Simulation summary

1. BaPdTe (I41md): PET-OMAD-S (machine-learned potential) softest optical mode frequency at q = 0 (negative if unstable) 48.45 1/cm
2. orthorhombic SnS (Pnma), -1.5% biaxial strain in the (001) plane: HSE06 softest optical mode frequency at q = 0 (negative if unstable) 40.78 1/cm